According to PET-MAD-S 1.6 (machine-learned potential), Ti2CN in R-3m, rhombohedral has a volume of the unit cell (hexagonal axes, 12 atoms) of 118.4 Å³.